Computed values

BaCuAsS4 (I-4)
functional: r2SCAN and r2SCAN+rVV10
remark: signs depend on the cell's orientation
lattice contribution to the linear electro-optic coefficient r51: 4.28 pm/V
lattice contribution to the linear electro-optic coefficient r41: 5.66 pm/V
lattice contribution to the linear electro-optic coefficient r13: 1.27 pm/V
lattice contribution to the linear electro-optic coefficient r63: 0.25 pm/V

Ca3Ga3NbSi2O14 (P321, No. 150)
functional: r2SCAN meta-GGA
remark: signs depend on the cell's orientation
lattice contribution to the linear electro-optic coefficient r11: 0.43 pm/V
lattice contribution to the linear electro-optic coefficient r41: -0.18 pm/V

ordered W0.5Mo0.5Te2 (Cmm2, No. 35)
functional: r2SCAN and r2SCAN+rVV10
remark: signs depend on the cell's orientation
lattice contribution to the linear electro-optic coefficient r23: 0.21 pm/V
lattice contribution to the linear electro-optic coefficient r33: 0.14 pm/V
lattice contribution to the linear electro-optic coefficient r42: 0.01 pm/V
lattice contribution to the linear electro-optic coefficient r13: -0.10 pm/V
lattice contribution to the linear electro-optic coefficient r51: -0.09 pm/V

BeZnGe2As4 (I-4, No. 82)
functional: r2SCAN meta-GGA
remark: signs depend on the cell's orientation
lattice contribution to the linear electro-optic coefficient r63: 0.59 pm/V
lattice contribution to the linear electro-optic coefficient r41: 0.58 pm/V
lattice contribution to the linear electro-optic coefficient r51: 0.00 pm/V
lattice contribution to the linear electro-optic coefficient r13: -0.06 pm/V

CaNb4O11 (P6_322, No. 182)
functional: r2SCAN meta-GGA
remark: signs depend on the cell's orientation
lattice contribution to the linear electro-optic coefficient r41: -2.15 pm/V

Mg2(AsO4)F (Cc, No. 9)
functional: r2SCAN meta-GGA
remark: signs depend on the cell's orientation
lattice contribution to the linear electro-optic coefficient r11: -0.42 pm/V
lattice contribution to the linear electro-optic coefficient r33: -0.25 pm/V
lattice contribution to the linear electro-optic coefficient r23: -0.26 pm/V
lattice contribution to the linear electro-optic coefficient r21: -0.16 pm/V
lattice contribution to the linear electro-optic coefficient r13: -0.28 pm/V
lattice contribution to the linear electro-optic coefficient r31: -0.18 pm/V

ScInS3 (Cmc21)
functional: r2SCAN and r2SCAN+rVV10
remark: signs depend on the cell's orientation
lattice contribution to the linear electro-optic coefficient r33: 2.60 pm/V
lattice contribution to the linear electro-optic coefficient r23: -1.69 pm/V
lattice contribution to the linear electro-optic coefficient r51: -0.30 pm/V
lattice contribution to the linear electro-optic coefficient r13: 0.36 pm/V
lattice contribution to the linear electro-optic coefficient r42: -0.77 pm/V

CsNa2Be6(BO3)5 (C2)
functional: r2SCAN meta-GGA
remark: signs depend on the cell's orientation
lattice contribution to the linear electro-optic coefficient r22: 0.12 pm/V
lattice contribution to the linear electro-optic coefficient r43: -0.03 pm/V
lattice contribution to the linear electro-optic coefficient r32: -0.07 pm/V
lattice contribution to the linear electro-optic coefficient r61: -0.20 pm/V
lattice contribution to the linear electro-optic coefficient r63: 0.02 pm/V
lattice contribution to the linear electro-optic coefficient r52: 0.00 pm/V